Computed values

| compound | symmetry | functional | result | experiment |
|---|---|---|---|---|
| I2O5 | P21/c | G0W0 from r2SCAN (with r2SCAN's spin-orbit coupling added) | theoretical lowest direct energy gap at the G0W0 level including spin–orbit interaction 4.43 eV; theoretical energy difference between the lowest direct and fundamental quasiparticle gaps (G₀W₀ including spin–orbit coupling) 0.07 eV | - |
| NaCuCl3 | Pnma | r2SCAN meta-GGA | theoretical direct band gap 0.78 eV | - |
| BaNi<sub>3</sub>In<sub>5</sub> | P6/mmm | r2SCAN meta-GGA | bulk modulus K 47 GPa | - |
| ReSi | P213 | r2SCAN meta-GGA | ρ 13.13 g/cm³; cohesive energy (E<sub>coh</sub>) 6.40 eV per atom; DOS(E<sub>F</sub>) 0.62 per eV per atom | density 13.08 g/cm³ (cubic) |
| CuAuSn8 | C222 | WC | average volume per atom 25 A^3/atom | - |
| PdAs<sub>3</sub> | Im-3 | r2SCAN+rVV10 | average volume per atom 20 A^3/atom | - |
| LiAgAs<sub>2</sub>Te<sub>4</sub> | C2/m | HSE06 hybrid DFT | theoretical band gap E<sub>g</sub> 0.8 eV | - |
| Ti<sub>2</sub>CuAl | I4/mmm | DFT (PBEsol) | ρ × λ parallel to the c axis 10.96 10⁻¹⁶ Ω m² | - |